Calculated properties

* Br6MgRa2 (space group P2_1/c, No. 14): r2SCAN+rVV10 cell volume (Z = 2) 602.8 Å³
* Ag2SO2 (space group Fdd2): DFT-r2SCAN unit cell volume (40 atoms) 590.9 Å³
* Au5BiGa (space group P4/mmm, No. 123): DFT-r2SCAN conventional cell volume 141.8 Å³, number of formula units Z 1
* 2H-TaTe2 (space group P6_3/mmc, No. 194): rev-vdW-DF2 conventional cell volume 158.6 Å³, number of atoms in the cell 6, volume per atom 26.44 Å³
* C6H14Cl4CoN2 (space group P21/c): r2SCAN+rVV10 cell volume 1118 Å³, number of formula units Z 4
* A15 SiW3: PET-OMAD-S (machine-learned potential) cell volume V (Z = 2) 117.8 Å³
* post-perovskite Mn2O3 (space group Cmcm, No. 63): DFT-PBEsol unit-cell volume 182.8 Å³, number of formula units Z 4
* Al2Mg3N4 (space group P-3m1, No. 164): DFT-r2SCAN volume of the conventional unit cell 99.45 Å³, number of formula units Z 1
* FeNi7 (space group Fm-3m): EAM (force field) cell volume V 351.2 Å³, number of formula units Z 4
* Ru5Sc4Sn (space group P4/mmm, No. 123): DFT-r2SCAN unit cell volume (Z = 1) 163.1 Å³
* AgLuS2 (space group I4_1/amd, No. 141): DFT-r2SCAN unit cell volume 336.8 Å³, number of atoms in the cell 16, volume per atom 21.05 Å³
* Ca3OTe2 (space group P-3m1, No. 164): DFT-PBEsol unit cell volume (6 atoms) 146.2 Å³
* S4SnZn2 (space group I-42m, No. 121): r2SCAN+rVV10 volume of the conventional unit cell (Z = 2) 308.6 Å³, volume per atom 22.04 Å³
* CuAu-ordered GaInSb2: PET-MAD-S 1.6 (machine-learned potential) volume of the unit cell 127.7 Å³, number of formula units Z 1, volume per atom 31.91 Å³
* Ca3Ir4Si4 (space group Immm, No. 71): DFT-r2SCAN cell volume 407.0 Å³, number of formula units Z 2
* AsCaCr4LiMg4O24Si5 (space group C2, No. 5): r2SCAN+U conventional cell volume 1621 Å³, number of atoms in the cell 160, volume per atom 10.13 Å³
* GeMgTe2 (space group R-3m, No. 166): r2SCAN+rVV10 cell volume V (hexagonal axes) 317.6 Å³, number of formula units Z 3
* AlMgNaS4Zn (space group I-4, No. 82): PBE0 conventional cell volume (16 atoms) 352.0 Å³
* Al3IrRh2 (space group P4/mmm, No. 123): DFT (LDA) unit-cell volume (Z = 1) 77.84 Å³
* Al5B2N7 (space group R3m, No. 160): DFT-PBEsol cell volume (hexagonal axes) 386.8 Å³, number of formula units Z 3
* NaCl-type PSc: DFT-PBEsol unit cell volume 144.7 Å³, number of atoms in the cell 8, volume per atom 18.08 Å³
* AuCuSn2 (space group P3m1, No. 156): optB88-vdW unit cell volume (Z = 3) 260.8 Å³
* Ni3Sn (space group I4/mmm, No. 139): TM unit cell volume (8 atoms) 99.50 Å³
* GeZn2 (space group Fm-3m, No. 225): MACE-MPA-0 (machine-learned potential) volume of the conventional unit cell 219.8 Å³, number of formula units Z 4